Computed values

LaRhGa4 (Cmcm) | DFT-r2SCAN | ωp: 4.32 eV | Fermi velocity vF (rms): 6.84 ×10⁵ m/s | product of resistivity and mean free path: 19.0 ×10⁻¹⁶ Ω m² | ωp,min: 2.98 eV | highest plasma frequency ωp in any direction: 5.44 eV | ρ0λ along the best axis: 11.6 ×10⁻¹⁶ Ω m²
antiperovskite InHo3N | DFT-r2SCAN (remark: metallic, and in good metals electrons carry most of the heat) | ratio of bulk to shear moduli (K/G): 1.33 | vl: 4.52 km/s | transverse speed of sound: 2.77 km/s | average sound speed v_avg: 3.06 km/s | Debye temperature: 327 K | κ_min: 0.72 W/mK
Y8CTe4S3 (R-3m) | DFT-r2SCAN | ρλ product along the least favorable axis: 75.5 ×10⁻¹⁶ Ω m²
Cu2Tl3Br2Cl5 (No. 139) | r²SCAN+U+rVV10 | magnetic moment: 0.00 μ_B/atom